Calculated properties

AgAlP<sub>2</sub>S<sub>6</sub> in C2 by r²SCAN+rVV10 and r²SCAN -> maximum longitudinal piezoelectric stress coefficient 0.04 C/m2, largest longitudinal piezoelectric charge coefficient 0.8 pC/N, max. shear d coefficient 2.3 pC/N, hydrostatic d coefficient magnitude 0.1 pC/N, piezoelectric voltage constant g<sub>33</sub> maximized over crystal orientation 13.7 mV m/N, maximum thickness-mode electromechanical coupling coefficient k_t² 0.0 %
Y<sub>7</sub>OsBr<sub>12</sub> in R-3 by r²SCAN+rVV10 -> net spin magnetisation including spin-orbit coupling 0.92 μB per formula unit
SrFeCr<sub>2</sub>O<sub>8</sub> in C2/m by r²SCAN+U -> single-crystal elastic constant C11 122 GPa, single-crystal elastic constant C12 57.8 GPa, single-crystal elastic constant C13 56.5 GPa, single-crystal elastic constant C22 111 GPa, single-crystal elastic constant C23 49.3 GPa, single-crystal elastic constant C33 83.1 GPa
PdS<sub>2</sub>O<sub>7</sub> in P-4n2 by vdW-DF-cx -> ρ 3.02 g/cc, formation energy ΔE<sub>cp</sub> relative to the most competing phases 76 meV/atom
ordered BaMg<sub>0.5</sub>Zn<sub>3.5</sub> in P-4m2 by r²SCAN -> wavelength of the dip in reflectivity 530 nm, R<sub>min</sub> at the reflectivity dip 53 %
Y<sub>6</sub>ZnIn in I4/mmm by r²SCAN -> modulus of elasticity in shear 31.8 GPa, E 78.7 GPa, Poisson's ratio 0.24, ρ 5.10 g/cc, bulk modulus B 49.9 GPa, universal elastic anisotropy index 1.1
Si(111) contacted by Nb<sub>5</sub>Si<sub>3</sub>, with interfacial As by r²SCAN -> interface energy 1.22 J m⁻²
O1-NiO<sub>2</sub> in P-3m1, free carriers (electrons) by HSE06+SOC -> Seebeck coefficient S at T = 600 K and doping concentration 1e+18 cm⁻³ -727 μV K⁻¹, Seebeck coefficient S at T = 600 K and doping concentration 1e+19 cm⁻³ -528 μV K⁻¹, Seebeck coefficient S at T = 600 K and doping concentration 1e+20 cm⁻³ -333 μV K⁻¹, Seebeck coefficient S at T = 600 K and doping concentration 1e+21 cm⁻³ -156 μV K⁻¹
Li<sub>2</sub>CeN<sub>2</sub> in P-3m1, free carriers (electrons) by r²SCAN+SOC (remark: The undoped crystal's own electrons and holes change the coefficient by 10 μV/K or more up to 10¹⁹ per cm³ at 900 K, and the second set's often at heavier doping and lower temperature too. Those values hang on the gap, and on giving electrons and holes the same relaxation time. r2SCAN usually makes a gap too narrow. HSE06 gives these bands a gap of 2.68 eV; The electrons are so heavy that they may hop rather than move in bands, which the calculation assumes) -> maximum power factor divided by relaxation time at 300 K 10 ×10¹⁰ W/(m K² s), maximum power factor divided by relaxation time at 600 K 11 ×10¹⁰ W/(m K² s), maximum power factor divided by relaxation time at 900 K 9.3 ×10¹⁰ W/(m K² s)
CuAu-ordered CuInTe2 in P-4m2, electrons by r²SCAN+SOC (remark: The undoped crystal's own electrons and holes change the coefficient by 10 μV/K or more up to 10¹⁹ per cm³ at 600 K and up to 10¹⁹ at 900 K, and the second set's often at heavier doping and lower temperature too. Those values hang on the gap, and on giving electrons and holes the same relaxation time. r2SCAN usually makes a gap too narrow. HSE06 gives these bands a gap of 0.63 eV) -> Seebeck coefficient S at T = 300 K and doping concentration 1e+18 cm⁻³ -310 μV K⁻¹, Seebeck coefficient S at T = 300 K and doping concentration 1e+19 cm⁻³ -151 μV K⁻¹, Seebeck coefficient S at T = 300 K and doping concentration 1e+20 cm⁻³ -48 μV K⁻¹
K<sub>2</sub>CeBr<sub>4</sub>F<sub>2</sub> in C2/m by r²SCAN+SOC -> spin-orbit-induced spin splitting in the valence band 0.00 meV, spin-splitting coefficient α<sub>VB</sub> 0.00 eV Å, magnitude of the conduction-band spin splitting 0.00 meV, spin-splitting coefficient α for conduction electrons 0.00 eV Å
double perovskite Ba<sub>2</sub>ScSbO<sub>6</sub> by r²SCAN shifted to the HSE06 gap -> long-wavelength limit of the optical refractive index n<sub>∞</sub> 1.97, ε<sub>inf</sub> 3.87, index of refraction at 589 nm 2.00, constringence 44, direct absorption edge (α = 1 μm⁻¹) 6.15 eV, calculated absorption onset relative to the band gap 0.81 eV
ZrS<sub>2</sub> monolayer/V(100) by r²SCAN+rVV10 with HSE06 band edges (remark: the sheet didn't stay whole; this method failed a lab check: a barrier's change between two contacts, against spectra) -> n-type Schottky barrier height 0.815 eV, p-type Schottky barrier height 1.17 eV
SrSi2B2O8 in Pnma by r²SCAN -> average on-site force constant of Sr 111 N/m, average on-site force constant of Si 779 N/m, average on-site force constant of B 485 N/m, average on-site force constant of O 391 N/m
Na<sub>2</sub>TiTe<sub>3</sub> in C2/m by r²SCAN+rVV10 -> heat of formation -0.97 eV atom⁻¹
Ga<sub>2</sub>Se<sub>2</sub>S in Cc by HSE -> ε<sub>inf</sub> 6.14, index of refraction 2.48, Δn 0.077, electronic zero-frequency reflectivity R(0) 0.180, optical polarizability 18.1 Å³ per formula unit
ordered In<sub>0.25</sub>Al<sub>0.75</sub>N in Pm, +2% biaxial strain in the (001) plane by r²SCAN -> average volume per atom 11.9 Å3/atom
ScGeBiTe<sub>4</sub>, 2D sheet, +3% biaxial strain in its plane by evGW0@r²SCAN -> calculated energy band gap 1.33 eV
Rb<sub>2</sub>ThPuS<sub>4</sub> in P2/m by r²SCAN+rVV10 -> heat of formation -1.97 eV atom⁻¹
TiMo<sub>3</sub>N<sub>4</sub> in P2/m, +4.5% biaxial strain in the (001) plane by TPSS -> electronic density of states near the Fermi level (within about 0.2 eV) 0.513 states/eV per atom
SrBe<sub>2</sub>N<sub>2</sub> in I4/mcm by HSE -> calculated energy band gap 3.06 eV
Cd3ZnSe4 in P-43m by strained cells' stresses (r²SCAN+rVV10) -> AMSET input longitudinal modulus 80 GPa
CsPb<sub>2</sub>F<sub>7</sub> in Cmmm by r²SCAN -> ε<sub>1</sub> at 633 nm 0.83, ε<sub>2</sub> at 633 nm 0.17
CaFe<sub>3</sub>Ge<sub>2</sub> in P6<sub>3</sub>/mmc by r²SCAN -> NN Fe–Ge separation 2.41 Å, shortest Fe–Fe distance 2.51 Å, NN Ca–Ge separation 3.06 Å
CsAs<sub>2</sub>Te<sub>4</sub> in P1 by r²SCAN+rVV10 -> heat of formation -0.29 eV atom⁻¹
C8H6Se2 in P21/c, at 2 GPa by HSE06+D3 -> calculated energy band gap 3.06 eV
NaCd4P3 in R-3m, (11-20) surface, 4.3 Å film by HSE -> calculated smallest direct gap 1.241 eV
Na<sub>2</sub>PtH<sub>4</sub> in I4/mmm by r²SCAN -> compression modulus 26 GPa
FePd<sub>2</sub>Se<sub>2</sub> in Ibam by r²SCAN -> net magnetization 0.00 μ_B/atom
CaRh4Sb2 in P42/mnm by r²SCAN -> V<sub>zz</sub>(Ca) -1.51 ×10²¹ V/m², asymmetry parameter of the electric field gradient at Ca 0.63, Ca quadrupolar coupling constant C<sub>Q</sub> (absolute value) 1.49 MHz, highest-frequency Ca NQR line 0.306 MHz, V<sub>zz</sub>(Rh) -3.24 ×10²¹ V/m², asymmetry parameter of the electric field gradient at Rh 0.94
C17H15BrO in P-1 by r²SCAN+rVV10 -> 4p-projected electron count per Br site in the occupied bands 5.0, occupied Br 4p band center relative to the valence band maximum -2.87 eV
BaCu<sub>2</sub>F<sub>6</sub> in P2<sub>1</sub>/m by r²SCAN -> electron mass parallel to the b-axis 11 m_e